DFT results

Task: estimate the r2SCAN+rVV10 result for tetragonal NdTeCl (space group P4/nmm, tetragonal) (for T = 300 K).
Answer: median free path (heat carriers) 12 nm, median speed (heat carriers) 2.2 km/s and median lifetime (heat carriers) 7.0 ps

Q: What does r2SCAN+U give for Mg14ZnMnO16 (space group Pmmm) (at 600 K)?
A: The median free path (heat carriers) is 88 nm, the median speed (heat carriers) is 5.8 km/s and the median lifetime (heat carriers) is 17 ps.

Q: What does r2SCAN+rVV10 give for rhombohedral potassium erbium sulfide (KErS2) (space group R-3m, rhombohedral) (for T = 600 K)?
A: The median free path (heat carriers) is 13 nm, the median speed (heat carriers) is 2.3 km/s and the median lifetime (heat carriers) is 5.5 ps.

Task: estimate the DFT (r2SCAN) result for Sr2TiIrO6 (space group C2/m) (at 600 K).
Answer: median free path (heat carriers) 2.2 nm, median speed (heat carriers) 3.1 km/s and median lifetime (heat carriers) 0.92 ps

Task: estimate the r2SCAN+rVV10 result for orthorhombic calcium indium arsenide (Ca3In2As4) (space group Pnnm, orthorhombic) (for T = 600 K).
Answer: median free path (heat carriers) 11 nm, median speed (heat carriers) 2.3 km/s and median lifetime (heat carriers) 4.6 ps

Task: estimate the r2SCAN+rVV10 result for orthorhombic Ag3VSe2S2 (space group Cmm2, orthorhombic) (for T = 300 K).
Answer: median free path (heat carriers) 33 nm, median speed (heat carriers) 1.5 km/s and median lifetime (heat carriers) 21 ps

Task: estimate the r2SCAN+U result for orthorhombic holmium orthochromite (for T = 300 K).
Answer: median free path (heat carriers) 91 nm, median speed (heat carriers) 3.1 km/s and median lifetime (heat carriers) 26 ps

Task: estimate the DFT (r2SCAN) result for orthorhombic terbium tungsten boride (TbWB4) (space group Pbam, orthorhombic) (for T = 300 K).
Answer: median free path (heat carriers) 240 nm, median speed (heat carriers) 3.8 km/s and median lifetime (heat carriers) 65 ps

Task: estimate the DFT (r2SCAN) result for rock-salt YN (space group Fm-3m) (at 300 K).
Answer: median free path (heat carriers) 37 nm, median speed (heat carriers) 4.1 km/s and median lifetime (heat carriers) 8.6 ps

Task: estimate the r2SCAN+U result for rhombohedral indium chromium vanadium oxide (InCr2VO6) (space group R3, rhombohedral) (for T = 600 K).
Answer: median free path (heat carriers) 37 nm, median speed (heat carriers) 3.7 km/s and median lifetime (heat carriers) 8.3 ps

Task: estimate the r2SCAN+U result for FeV2O6 (space group C2/m) (at 600 K).
Answer: median free path (heat carriers) 2.1 nm, median speed (heat carriers) 3.3 km/s and median lifetime (heat carriers) 0.73 ps

Task: estimate the r2SCAN+rVV10 result for Pt2Te3 (space group R-3m) (at 300 K).
Answer: median free path (heat carriers) 47 nm, median speed (heat carriers) 1.6 km/s and median lifetime (heat carriers) 23 ps